Computed values

DFT (LDA) gives MnBiAsO5 [P-1] a magnetic moment of 0.00 μB/formula unit.
DFT-r2SCAN predicts that BaNb4O10 [Pmm2] has a magnetic moment of 0.00 μB/formula unit.
DFT-r2SCAN gives MnCoGe [P6_3mc] (remark: the magnetic order is undecided) a magnetic moment of 4.39 μB/formula unit.
r2SCAN+rVV10 gives Sb2OF8 [P2/c] a magnetic moment of 0.00 μB/formula unit.
PBE+U predicts that Ti2Mn6AgO13 [R-3] (remark: another spin order may be lower) has a magnetic moment of 24.99 μB/formula unit.
r2SCAN+rVV10 gives RbBaAs [P-62m] a magnetic moment of 0.00 μB/formula unit.
DFT-r2SCAN predicts that CsSc3Te5 [C2/m] has a magnetic moment of 0.00 μB/formula unit.
DFT-r2SCAN gives Pd3Be2 [I4/mmm] a magnetic moment of 0.00 μB/formula unit.